| crystal | space group | theory | result |
|---|---|---|---|
| MnCr4Te8 | R-3m | r2SCAN+rVV10 | mean Bader atomic volume of manganese 13.1 Å^3; mean Bader atomic volume of chromium 12.2 Å^3; mean Bader atomic volume of tellurium 34.8 Å^3 |
| K₂FePuO₆ | Fm3̄m | r2SCAN+U | mean Bader atomic volume of potassium 16.0 Å^3; mean Bader atomic volume of iron 7.6 Å^3; mean Bader atomic volume of plutonium 12.9 Å^3; mean Bader atomic volume of oxygen 13.1 Å^3 |
| Ca3Zn7Ga4 | C2/m | r2SCAN meta-GGA | mean Bader atomic volume of calcium 13.7 Å^3; mean Bader atomic volume of zinc 18.4 Å^3; mean Bader atomic volume of gallium 21.7 Å^3 |
| RhPd₆Pt₁₂ | R3̄ | r2SCAN meta-GGA | mean Bader atomic volume of rhodium 14.0 Å^3; mean Bader atomic volume of palladium 14.1 Å^3; mean Bader atomic volume of platinum 15.7 Å^3 |
| LaMgGa | Pnma | r2SCAN meta-GGA | mean Bader atomic volume of lanthanum 25.5 Å^3; mean Bader atomic volume of magnesium 13.6 Å^3; mean Bader atomic volume of gallium 37.5 Å^3 |
| RbNa₂Ge₂Br₇ | Imm2 | r2SCAN+rVV10 | mean Bader atomic volume of rubidium 32.2 Å^3; mean Bader atomic volume of sodium 9.1 Å^3; mean Bader atomic volume of germanium 18.1 Å^3; mean Bader atomic volume of bromine 39.1 Å^3 |
| KBaCrS₄ | P2₁/m | r2SCAN+rVV10 | mean Bader atomic volume of potassium 21.6 Å^3; mean Bader atomic volume of barium 25.7 Å^3; mean Bader atomic volume of chromium 9.9 Å^3; mean Bader atomic volume of sulfur 32.0 Å^3 |
| C₈H₈O₁₄P₂Sn₄ | P2₁/c | r2SCAN+rVV10 | mean Bader atomic volume of tin 26.0 Å^3; mean Bader atomic volume of hydrogen 6.4 Å^3; mean Bader atomic volume of carbon 7.0 Å^3; mean Bader atomic volume of phosphorus 3.3 Å^3; mean Bader atomic volume of oxygen 15.3 Å^3 |
| La₄SnGeTe₂ | P2/m | r2SCAN+rVV10 | mean Bader atomic volume of lanthanum 24.8 Å^3; mean Bader atomic volume of tin 43.8 Å^3; mean Bader atomic volume of germanium 39.1 Å^3; mean Bader atomic volume of tellurium 44.2 Å^3 |
| Pd₄Ag₃Au | I4/mmm | r2SCAN meta-GGA | mean Bader atomic volume of palladium 16.1 Å^3; mean Bader atomic volume of silver 15.3 Å^3; mean Bader atomic volume of gold 17.9 Å^3 |
| ScHCl₂ | P6₃/mmc | r2SCAN+rVV10 | mean Bader atomic volume of scandium 9.3 Å^3; mean Bader atomic volume of hydrogen 6.0 Å^3; mean Bader atomic volume of chlorine 25.8 Å^3 |
| Hf₂ZrPdCu₂Al₃ | Amm2 | r2SCAN meta-GGA | mean Bader atomic volume of hafnium 15.1 Å^3; mean Bader atomic volume of zirconium 14.9 Å^3; mean Bader atomic volume of palladium 28.4 Å^3; mean Bader atomic volume of copper 22.4 Å^3; mean Bader atomic volume of aluminum 10.4 Å^3 |
| NbFeRuSn | F4̄3m | r2SCAN meta-GGA | mean Bader atomic volume of niobium 13.9 Å^3; mean Bader atomic volume of iron 12.9 Å^3; mean Bader atomic volume of ruthenium 18.4 Å^3; mean Bader atomic volume of tin 17.2 Å^3 |
| K₂TlSnBr₆ | P2₁/c | r2SCAN+rVV10 | mean Bader atomic volume of potassium 22.5 Å^3; mean Bader atomic volume of thallium 30.7 Å^3; mean Bader atomic volume of tin 18.6 Å^3; mean Bader atomic volume of bromine 41.4 Å^3 |
| K₂TlInCl₆ | R3 | r2SCAN+rVV10 | mean Bader atomic volume of potassium 22.1 Å^3; mean Bader atomic volume of thallium 31.2 Å^3; mean Bader atomic volume of indium 13.6 Å^3; mean Bader atomic volume of chlorine 34.9 Å^3 |
| TiNbVZn | P4mm | r2SCAN meta-GGA | mean Bader atomic volume of titanium 12.1 Å^3; mean Bader atomic volume of niobium 18.3 Å^3; mean Bader atomic volume of vanadium 14.6 Å^3; mean Bader atomic volume of zinc 17.7 Å^3 |
| Mg₄TaRh₅ | P4/mmm | r2SCAN meta-GGA | mean Bader atomic volume of magnesium 5.2 Å^3; mean Bader atomic volume of tantalum 12.8 Å^3; mean Bader atomic volume of rhodium 23.5 Å^3 |
| Sr₃Fe₂TiO₉ | P4/mmm | r2SCAN+U | mean Bader atomic volume of strontium 15.2 Å^3; mean Bader atomic volume of iron 6.7 Å^3; mean Bader atomic volume of titanium 6.5 Å^3; mean Bader atomic volume of oxygen 12.1 Å^3 |
| Ba6Ru2ON6 | R-3 | r2SCAN meta-GGA | mean Bader atomic volume of barium 26.4 Å^3; mean Bader atomic volume of ruthenium 21.3 Å^3; mean Bader atomic volume of oxygen 15.3 Å^3; mean Bader atomic volume of nitrogen 17.2 Å^3 |
| TiTa2Ir3 | Cmmm | r2SCAN meta-GGA | mean Bader atomic volume of titanium 8.8 Å^3; mean Bader atomic volume of tantalum 12.9 Å^3; mean Bader atomic volume of iridium 19.5 Å^3 |
| C₁₀H₁₃N₃O | P1̄ | r2SCAN+rVV10 | mean Bader atomic volume of carbon 8.0 Å^3; mean Bader atomic volume of hydrogen 6.3 Å^3; mean Bader atomic volume of oxygen 13.4 Å^3; mean Bader atomic volume of nitrogen 17.2 Å^3 |
| Ba2MgAs2 | P21/c | r2SCAN+rVV10 | mean Bader atomic volume of barium 30.2 Å^3; mean Bader atomic volume of magnesium 7.2 Å^3; mean Bader atomic volume of arsenic 45.5 Å^3 |
| Au₂GaBi | R3̄m | r2SCAN meta-GGA | mean Bader atomic volume of gold 23.8 Å^3; mean Bader atomic volume of gallium 14.0 Å^3; mean Bader atomic volume of bismuth 25.4 Å^3 |
| C₁₅H₁₇ClCuN₂O₂ | P1̄ | r2SCAN+rVV10 | mean Bader atomic volume of nitrogen 11.7 Å^3; mean Bader atomic volume of hydrogen 6.2 Å^3; mean Bader atomic volume of copper 12.0 Å^3; mean Bader atomic volume of carbon 9.6 Å^3; mean Bader atomic volume of oxygen 15.2 Å^3; mean Bader atomic volume of chlorine 32.4 Å^3 |
| CeInTe₂ | R3̄m | r2SCAN+rVV10 | mean Bader atomic volume of cerium 23.2 Å^3; mean Bader atomic volume of indium 30.5 Å^3; mean Bader atomic volume of tellurium 44.8 Å^3 |
| Sr₄GaMoO₈ | Cmmm | r2SCAN+U | mean Bader atomic volume of strontium 16.4 Å^3; mean Bader atomic volume of gallium 6.8 Å^3; mean Bader atomic volume of molybdenum 8.9 Å^3; mean Bader atomic volume of oxygen 13.9 Å^3 |
| In₇GaP₈ | F4̄3m | r2SCAN+rVV10 | mean Bader atomic volume of indium 21.2 Å^3; mean Bader atomic volume of gallium 15.9 Å^3; mean Bader atomic volume of phosphorus 29.0 Å^3 |
| Mg4AlSn | P4/mmm | r2SCAN meta-GGA | mean Bader atomic volume of magnesium 8.8 Å^3; mean Bader atomic volume of aluminum 56.4 Å^3; mean Bader atomic volume of tin 58.8 Å^3 |
| Ag₃IrF₇ | Cm | r2SCAN meta-GGA | mean Bader atomic volume of silver 18.7 Å^3; mean Bader atomic volume of iridium 12.2 Å^3; mean Bader atomic volume of fluorine 13.0 Å^3 |
| FrAuCl₃ | I4/mmm | r2SCAN+rVV10 | mean Bader atomic volume of francium 41.6 Å^3; mean Bader atomic volume of gold 20.4 Å^3; mean Bader atomic volume of chlorine 28.9 Å^3 |
| Sr₄Mg₃Al | P4/mmm | r2SCAN meta-GGA | mean Bader atomic volume of strontium 24.5 Å^3; mean Bader atomic volume of magnesium 46.0 Å^3; mean Bader atomic volume of aluminum 45.9 Å^3 |
| Y₄Al₃ | P6/mmm | r2SCAN meta-GGA | mean Bader atomic volume of yttrium 22.4 Å^3; mean Bader atomic volume of aluminum 27.2 Å^3 |